r2SCAN+rVV10 gives tetragonal Mg7ScRh2Ag6 (I4mm) a cell volume V of 549.3 Å³, a number of atoms in the cell of 32 and a volume per atom of 17.17 Å³.
GGA-PBE gives TlCr5Se8 (C2/m) a cell volume V (Z = 2) of 595.3 Å³ and a volume per atom of 21.26 Å³.
r²SCAN gives tetragonal V3Fe2 (P4/mmm) (remark: doubtful) a cell volume V of 127.5 Å³ and a number of formula units Z of 2.
r²SCAN gives Ca8Mg2Cu (C2/m) a cell volume V (22 atoms) of 763.8 Å³.
PET-OMat-S (machine-learned potential) gives HfZr3Ni4Ge4 (Pm) a cell volume V of 187.6 Å³ and a number of formula units Z of 1.
r²SCAN predicts that ilmenite zinc tin trioxide has a cell volume V (hexagonal axes) of 342.0 Å³ and a number of atoms in the cell of 30.
rVV10 gives Ta2CTe2 (R-3m) a cell volume V (hexagonal axes, 15 atoms) of 310.8 Å³.
GGA-PBEsol predicts that orthorhombic CuSn2 (Pnma) has a cell volume V of 250.6 Å³ and a number of formula units Z of 4.
r²SCAN gives CsCl-type YAl a cell volume V of 46.71 Å³, a number of atoms in the cell of 2 and a volume per atom of 23.35 Å³.
GGA-PBE predicts that hexagonal Ce2ReIr3 (P63/mmc) has a cell volume V of 222.6 Å³, a number of atoms in the cell of 12 and a volume per atom of 18.55 Å³.
r²SCAN predicts that orthorhombic Sc9Zr4Al11 (Cmmm) has a cell volume V of 948.0 Å³ and a number of formula units Z of 2.
BLYP gives B1 lithium chloride a cell volume V (8 atoms) of 143.1 Å³.
GGA-PBE predicts that AuCu3-type lanthanum tristannide has a cell volume V (Z = 1) of 111.8 Å³ and a volume per atom of 27.96 Å³.
SG4 gives GaPO4 (I-4) a cell volume V of 183.7 Å³, a number of formula units Z of 2 and a volume per atom of 15.30 Å³.
GGA-PBE gives rhombohedral HgPbO3 (R-3c) a cell volume V (hexagonal axes) of 454.0 Å³ and a number of atoms in the cell of 30.
r²SCAN predicts that orthorhombic VMo5 (Cmmm) has a cell volume V (12 atoms) of 182.6 Å³.
GGA-PBE gives hexagonal AuNiSn2 (P-6m2) a cell volume V (Z = 2) of 163.0 Å³.
SevenNet-0 (machine-learned potential) predicts that orthorhombic Ru2CoNiSi4 (Cmmm) has a cell volume V of 192.6 Å³, a number of formula units Z of 2 and a volume per atom of 12.04 Å³.
r²SCAN gives monoclinic CuZn3O3 (Pm) a cell volume V (70 atoms) of 832.3 Å³.
r2SCAN+rVV10 predicts that triclinic Y5Ge4Se14 (P-1) has a cell volume V (Z = 1) of 628.6 Å³.
PET-OMat-S (machine-learned potential) gives monoclinic ReCr5 (P2/m) a cell volume V (Z = 1) of 73.49 Å³.
GGA-PBEsol predicts that CoPtGe2Si2 (R-3m) has a cell volume V (hexagonal axes) of 272.5 Å³ and a number of formula units Z of 3.
GGA-PBEsol predicts that tetragonal CoNi2Cu2 (I4/mmm) has a cell volume V (10 atoms) of 107.6 Å³ and a volume per atom of 10.76 Å³.
r²SCAN gives cubic Ti2FeNi (Fm-3m) a cell volume V (16 atoms) of 213.6 Å³.